Calculated properties

DFT (r2SCAN) gives ZrTi2O6 in P1 a depth of the self-trapped electron's level of 1.22 eV, an electron self-trapping energy of 0.48 eV and a self-trapping energy of an electron on a metal or metalloid of 0.48 eV.